Calculated properties

SevenNet-0 (machine-learned potential) run on AgPtCu10 (#139) finished: cell volume (Z = 2) = 304.7 Å³
PET-MAD-S 1.6 (machine-learned potential) run on CuAu-ordered AlGaN2 (P-4m2) finished: unit-cell volume = 43.62 Å³, number of formula units Z = 1